Simulation summary

compound, space group, system, functional, result
LaReH10, P-6m2, -, r2SCAN, density 6.09 g/cm³; cohesive energy 3.15 eV/atom
Bi2AuO2I3, P4/nmm, -, HSE06, calculated least direct gap 1.13 eV
IrPdP6, C2/m, -, r2SCAN, volume 16.6 Å³/atom
P2Te3, P21, no spin, r2SCAN+rVV10, volume 30.8 Å³/atom